{"compound": "Rh2GaAl", "space_group": "#225", "method": "DFT-r2SCAN", "cell volume [Å³]": 213.6, "number of atoms in the cell": 16}
{"compound": "CaLuPd2", "space_group": "P4/mmm", "method": "DFT-r2SCAN", "cell volume (Z = 3) [Å³]": 249.7}
{"compound": "Ti3NbCo8Al4", "space_group": "#221", "method": "MACE-MPA-0 (machine-learned potential)", "cell volume (16 atoms) [Å³]": 201.0}
{"compound": "Hf2Ta2C2AsP", "space_group": "#186", "method": "DFT-r2SCAN", "cell volume [Å³]": 232.2, "number of atoms in the cell": 16, "volume per atom [Å³]": 14.51}
{"compound": "TiPdGe", "space_group": "#189", "method": "SevenNet-0 (machine-learned potential)", "cell volume [Å³]": 143.6, "number of formula units Z": 3, "volume per atom [Å³]": 15.95}
{"compound": "Al6Pb5", "space_group": "R-3c", "method": "DFT-PBEsol", "cell volume (hexagonal axes) [Å³]": 1748, "number of atoms in the cell": 66, "volume per atom [Å³]": 26.48}
{"compound": "antiperovskite Mn3PdN", "method": "DFT-PBE", "remark": "not the ground state", "cell volume [Å³]": 63.63, "number of formula units Z": 1}
{"compound": "C12H6HgI2N2O2", "space_group": "#9", "method": "r2SCAN+rVV10", "cell volume (100 atoms) [Å³]": 1366}
{"compound": "elpasolite-type Rb2NaAlF6", "method": "DFT-r2SCAN", "cell volume [Å³]": 566.0, "number of formula units Z": 4}
{"compound": "ZrSnSi2CGe3", "space_group": "#8", "method": "DFT-r2SCAN", "cell volume [Å³]": 323.9, "number of atoms in the cell": 16}
{"compound": "bridgmanite (MgSiO3)", "space_group": "Pnma", "method": "DFT (LDA)", "cell volume (Z = 4) [Å³]": 159.9}
{"compound": "RbLi4Cl5", "space_group": "#82", "method": "DFT-HSE06", "cell volume (20 atoms) [Å³]": 482.4}
{"compound": "Co2InSb", "space_group": "#12", "method": "PET-OMAD-S (machine-learned potential)", "cell volume (16 atoms) [Å³]": 255.8}
{"compound": "MAX-phase V2GaN", "method": "DFT-PBE", "cell volume (Z = 2) [Å³]": 94.51}
{"compound": "Mn3Pt", "space_group": "#99", "method": "MACE-MPA-0 (machine-learned potential)", "remark": "not the ground state; doubtful", "cell volume (4 atoms) [Å³]": 53.91}
{"compound": "RbY3S4", "space_group": "P63/mmc", "method": "DFT-r2SCAN", "cell volume (Z = 2) [Å³]": 384.3}
{"compound": "Sc4Ta2Sn3C3", "space_group": "#15", "method": "DFT-r2SCAN", "cell volume [Å³]": 817.0, "number of formula units Z": 4}
{"compound": "YPt2CdP", "space_group": "#129", "method": "DFT-PBEsol", "cell volume (Z = 2) [Å³]": 190.0, "volume per atom [Å³]": 19.00}
{"compound": "Mg2ZnCdTe4", "space_group": "#82", "method": "DFT-r2SCAN", "cell volume (16 atoms) [Å³]": 524.5}
{"compound": "Na2MnZnBi2", "space_group": "#115", "method": "SevenNet-0 (machine-learned potential)", "cell volume [Å³]": 159.1, "number of atoms in the cell": 6}
{"compound": "WRh2Zn", "space_group": "#123", "method": "DFT-r2SCAN", "cell volume (4 atoms) [Å³]": 55.96}
{"compound": "SnO2", "space_group": "I4/m", "method": "PET-OMat-S (machine-learned potential)", "cell volume (24 atoms) [Å³]": 377.6}
{"compound": "Cd3HgTe4", "space_group": "#156", "method": "Stillinger-Weber (force field)", "cell volume [Å³]": 271.3, "number of formula units Z": 1, "volume per atom [Å³]": 33.91}
{"compound": "NaCd2ZnF8", "space_group": "#65", "method": "DFT-r2SCAN", "cell volume (Z = 2) [Å³]": 333.4}
{"compound": "Hf2InN", "space_group": "#160", "method": "DFT-PBEsol", "cell volume (hexagonal axes) [Å³]": 197.2, "number of atoms in the cell": 12, "volume per atom [Å³]": 16.43}
{"compound": "LaZnSi3", "space_group": "#119", "method": "BEEF-vdW", "cell volume (Z = 2) [Å³]": 191.0}
{"compound": "P2BrCl7", "space_group": "#8", "method": "r2SCAN+D4", "cell volume [Å³]": 582.4, "number of atoms in the cell": 20, "volume per atom [Å³]": 29.12}
{"compound": "Mn2Ga3", "space_group": "#83", "method": "DFT-r2SCAN", "cell volume [Å³]": 144.2, "number of formula units Z": 2}
{"compound": "WOs", "space_group": "#51", "method": "DFT-PBE", "cell volume (Z = 2) [Å³]": 60.96}
{"compound": "LiAgCSe3", "space_group": "#9", "method": "MACE-MPA-0 (machine-learned potential)", "cell volume (24 atoms) [Å³]": 543.1}
{"compound": "Au12Sn3Sb", "space_group": "#42", "method": "DFT-r2SCAN", "cell volume (Z = 4) [Å³]": 1236}
{"compound": "TiCoAl4", "space_group": "#38", "method": "EAM (force field)", "cell volume [Å³]": 189.2, "number of formula units Z": 2, "volume per atom [Å³]": 15.77}